At the r2SCAN level, orthorhombic Al$_{10}$Co$_{2}$Sc (Cmcm) shows a Fermi-level density of states of 0.33 per eV per atom.
According to r2SCAN, tetragonal InRh$_{2}$Pu$_{2}$ (P4/mbm) has a Fermi-level density of states of 1.26 per eV per atom.
According to r2SCAN+rVV10, orthorhombic Y$_{3}$Sb$_{2}$Se (Immm) has a Fermi-level density of states of 0.28 per eV per atom.
According to r2SCAN, orthorhombic WTiGe (Pnma) has a Fermi-level density of states of 0.43 per eV per atom.